DFT results

Q: What does PET-OMat-S+D3(BJ) (machine-learned potential) give for triclinic AsCl₂Br (P1) (at 8 GPa)?
A: The softest optical mode frequency at q = 0 (negative if unstable) is 78.87 cm-1.

Q: What does vdW-DF2 give for cubic SnMg₃O (Pm3̄m)?
A: The softest optical mode frequency at q = 0 (negative if unstable) is 132.0 cm-1.

Q: What does PBEsol give for trigonal Mg₆S₅Se (P3̄m1)?
A: The softest optical mode frequency at q = 0 (negative if unstable) is 69.62 cm-1.

Task: estimate the PBEsol result for rhombohedral BaB₂HfO₆ (R3̄) (+2% uniaxial strain along [11-20], other dimensions held).
Answer: softest optical mode frequency at q = 0 (negative if unstable) 71.50 cm-1

Task: estimate the PBEsol result for cubic Pb₂CsFrF₆ (Fm3̄m) (-2.4% biaxial strain in the (111) plane).
Answer: softest optical mode frequency at q = 0 (negative if unstable) -71.10 cm-1

Task: estimate the SevenNet-0 (machine-learned potential) result for tetragonal RhIrNb₂ (P4/mmm).
Answer: softest optical mode frequency at q = 0 (negative if unstable) 61.74 cm-1

Task: estimate the PET-OMat-S (machine-learned potential) result for Ag2SnGeTe4 (Fmm2).
Answer: softest optical mode frequency at q = 0 (negative if unstable) 28.77 cm-1

Task: estimate the r2SCAN result for tetragonal Ga₄Ti₂Lu (I4/mmm) (+2.4% uniaxial strain along [001]).
Answer: softest optical mode frequency at q = 0 (negative if unstable) 69.01 cm-1